Calculated properties

- Ni3Bi2S2 [R-3m]: r²SCAN shortest Ni–S bond length 2.16 Å, shortest Ni–Bi bond length 2.73 Å